First-principles data

Crystal	Space group	Case	Method	Result
Eu2H3I	P-3m1	-	r²SCAN shifted to the HSE06 gap	ordinary index no at 589 nm (E ⊥ c) 2.83; index of refraction for c-polarized light (589 nm) 2.72
SbBO3	C2/c	-	DFT-HSE06	calculated band gap 4.8 eV
Sc2ZnN	Cmcm	-	DFT-r2SCAN	lightness (L*) 72; CIELAB a* 4; b* coordinate in CIELAB colour space 2; chroma in the CIE L*a*b* colour space 4
BaBe2Si2O7	Pmn21	F on O's site, site 4b at 0.13 0.73 0.86	r²SCAN with HSE06 band edges	transition level (+1/-1) above Ev 5.89 eV; transition level (+1/-1) below Ec 1.75 eV